Computed values

Within r²SCAN+rVV10, a film of cubic ZrW₂(111) on cubic Cu(111), lattice match 2 is found to have a work of separation (WoS) of 4.27 J/m², a minimum distance across the interface d_min of 2.51 angstrom and a contact potential V_c of 0.292 eV.
a film of tetragonal Pt₂Si(101) on tetragonal TaO₂(110) was studied in r²SCAN+rVV10, where its work of separation (WoS) equals 1.55 J/m², its minimum distance across the interface d_min equals 2.17 angstrom and its contact potential V_c equals 1.18 eV.